Simulation summary

MACE-MPA-0 (machine-learned potential) run on In2Al5AsSb4P2 (Cm) finished: unit cell volume = 765.5 Å³, number of formula units Z = 2, volume per atom = 27.34 Å³
r2SCAN+rVV10 run on Sb5B24O2N22Br6F (P1) finished: volume of the conventional unit cell = 852.0 Å³, number of atoms in the cell = 60
r2SCAN meta-GGA run on paraelectric SbSI (Pnma) finished: cell volume V = 382.4 Å³, number of atoms in the cell = 12
SevenNet-0 (machine-learned potential) run on Ce2S3O (Pn-3m) finished: volume of the unit cell = 254.9 Å³, number of formula units Z = 2
DFT (PBEsol) run on Na2LiSbSe4 (I-4) finished: unit cell volume (16 atoms) = 425.6 Å³, volume per atom = 26.60 Å³
SevenNet-0 (machine-learned potential) run on TaVSe5 (I4mm) finished: conventional cell volume (Z = 2) = 539.0 Å³, volume per atom = 38.50 Å³
MACE-MPA-0 (machine-learned potential) run on HfTaN2 (P-3m1) finished: cell volume (4 atoms) = 45.56 Å³
r2SCAN meta-GGA run on YSc3Ag4 (P4/mmm) finished: cell volume V = 166.9 Å³, number of atoms in the cell = 8, volume per atom = 20.86 Å³
HSE06 hybrid DFT run on In2Al2As2PSb (Cm) finished: volume of the conventional unit cell = 419.8 Å³, number of formula units Z = 2
HSE06 hybrid DFT run on Mg2HgCdSe4 (P3m1) finished: unit cell volume = 222.2 Å³, number of atoms in the cell = 8, volume per atom = 27.77 Å³
WC run on La2PdGa (P4/mmm) finished: unit cell volume = 99.39 Å³, number of formula units Z = 1
DFT (PBEsol) run on ScZrNi4Al2 (P-6m2) finished: volume of the conventional unit cell = 113.5 Å³, number of atoms in the cell = 8
DFT (PBEsol) run on TiOs2 (P63/mmc) finished: volume of the conventional unit cell (12 atoms) = 183.9 Å³, volume per atom = 15.33 Å³
r2SCAN meta-GGA run on K2BaPuO4 (P2/m) finished: unit cell volume (8 atoms) = 149.0 Å³
r2SCAN+rVV10 run on La6AsTe5 (C2/m) finished: unit cell volume = 793.0 Å³, number of formula units Z = 2
DFT (PBE) run on Ca3Ni7Cu2 (R-3m) finished: unit-cell volume (hexagonal axes) = 535.7 Å³, number of formula units Z = 3